Simulation summary

1. tetragonal Pt$_{2}$PdCr (P4/mmm): r²SCAN field gradient Vzz (Pd) -3.03 ×10²¹ V/m², field gradient's asymmetry (Pd) 0.00, quadrupole coupling size (Pd) 48.3 MHz, highest NQR line (Pd) 14.5 MHz
2. tetragonal Ga$_{2}$ZnRh$_{4}$Fe (P4/mmm): r²SCAN field gradient Vzz (Fe) 1.15 ×10²¹ V/m², field gradient's asymmetry (Fe) 0.00, field gradient Vzz (Rh) 1.46 ×10²¹ V/m², field gradient's asymmetry (Rh) 0.26, field gradient Vzz (Zn) -0.10 ×10²¹ V/m², field gradient's asymmetry (Zn) 0.00
3. trigonal TlScS$_{2}$O$_{8}$ (P$\bar{3}$m1): r²SCAN field gradient Vzz (Tl) 1.62 ×10²¹ V/m², field gradient's asymmetry (Tl) 0.00, field gradient Vzz (Sc) 0.21 ×10²¹ V/m², field gradient's asymmetry (Sc) 0.00, quadrupole coupling size (Sc) 1.14 MHz, highest NQR line (Sc) 0.243 MHz
4. Y2ScIrGa3Ge2 (Amm2): r²SCAN field gradient Vzz (Ge) -10.5 ×10²¹ V/m², field gradient's asymmetry (Ge) 0.14, quadrupole coupling size (Ge) 49.7 MHz, highest NQR line (Ge) 8.28 MHz
5. rhombohedral BiBa$_{8}$Sb$_{3}$At$_{4}$ (R$\bar{3}$m): r2SCAN+rVV10 field gradient Vzz (Bi) 11.1 ×10²¹ V/m², field gradient's asymmetry (Bi) 0.00, quadrupole coupling size (Bi) 113 MHz, highest NQR line (Bi) 18.8 MHz, field gradient Vzz (Sb) 4.81 ×10²¹ V/m², field gradient's asymmetry (Sb) 0.07
6. Ba3MgIr2O9 (P63/mmc): r²SCAN field gradient Vzz (Mg) 0.23 ×10²¹ V/m², field gradient's asymmetry (Mg) 0.16, quadrupole coupling size (Mg) 1.09 MHz, highest NQR line (Mg) 0.324 MHz
7. orthorhombic ScCuPbS$_{3}$ (Cmcm): r²SCAN field gradient Vzz (Sc) 0.90 ×10²¹ V/m², field gradient's asymmetry (Sc) 0.25, quadrupole coupling size (Sc) 4.77 MHz, highest NQR line (Sc) 1.02 MHz
8. Ba3SrB24 (P4/mmm): r²SCAN field gradient Vzz (Sr) -0.03 ×10²¹ V/m²
9. SrGdCuTe2S (Cmcm): r2SCAN+rVV10 field gradient Vzz (Sr) -0.65 ×10²¹ V/m², field gradient's asymmetry (Sr) 0.93, quadrupole coupling size (Sr) 4.81 MHz, highest NQR line (Sr) 0.743 MHz, field gradient Vzz (Gd) -3.71 ×10²¹ V/m², field gradient's asymmetry (Gd) 0.43
10. trigonal TlGdSe$_{2}$O$_{8}$ (P$\bar{3}$m1): r²SCAN field gradient Vzz (Tl) -2.57 ×10²¹ V/m², field gradient's asymmetry (Tl) 0.00, field gradient Vzz (Gd) -3.53 ×10²¹ V/m², field gradient's asymmetry (Gd) 0.00, quadrupole coupling size (Gd) 109 MHz, highest NQR line (Gd) 54.3 MHz
11. orthorhombic AuHf$_{4}$C$_{2}$ (Cmcm): r²SCAN field gradient Vzz (C) -0.16 ×10²¹ V/m², field gradient's asymmetry (C) 0.59
12. Cs3CaPb2Cl9 (P-3m1): r2SCAN+rVV10 field gradient Vzz (Ca) 0.041 ×10²¹ V/m², field gradient's asymmetry (Ca) 0.00, quadrupole coupling size (Ca) 0.040 MHz, highest NQR line (Ca) 0.009 MHz, field gradient Vzz (Pb) -0.24 ×10²¹ V/m², field gradient's asymmetry (Pb) 0.00
13. tetragonal BiPt$_{5}$Mn (P4/mmm): r²SCAN field gradient Vzz (Mn) -0.43 ×10²¹ V/m², field gradient's asymmetry (Mn) 0.00, quadrupole coupling size (Mn) 3.47 MHz, highest NQR line (Mn) 1.04 MHz, field gradient Vzz (Bi) -13.8 ×10²¹ V/m², field gradient's asymmetry (Bi) 0.00
14. monoclinic Zn$_{6}$AuMg$_{2}$ (C2/m): r²SCAN field gradient Vzz (Mg) 1.05 ×10²¹ V/m², field gradient's asymmetry (Mg) 0.97, quadrupole coupling size (Mg) 5.04 MHz, highest NQR line (Mg) 1.34 MHz
15. La3Pt2AuIn3 (P-62m): r²SCAN field gradient Vzz (La) -6.86 ×10²¹ V/m², quadrupole coupling size (La) 34.2 MHz, highest NQR line (La) 7.31 MHz, field gradient Vzz (In) -6.91 ×10²¹ V/m², field gradient's asymmetry (In) 0.19
16. orthorhombic ordered Cs$_{0.75}$K$_{0.25}$S (Immm): r2SCAN+rVV10 field gradient Vzz (K) 5.41 ×10²¹ V/m², field gradient's asymmetry (K) 0.19, quadrupole coupling size (K) 7.88 MHz, highest NQR line (K) 3.97 MHz, field gradient Vzz (S) 27.6 ×10²¹ V/m², field gradient's asymmetry (S) 0.01